* HgICl (space group Cmc21): r²SCAN+rVV10 enthalpy of formation -0.57 eV/atom
* RbOCN (space group Pnma): DFT-r2SCAN magnetic moment per atom 0.00 μB/atom